Simulation summary

r²SCAN+U run on Mn2O8Sn3 [P63mc] finished: G = 49 GPa, elastic modulus = 130 GPa
DFT (r2SCAN) run on SrGa2O4 [P63], (10-12) surface (remark: may be polar) finished: γ_surf = 1.29 J/m2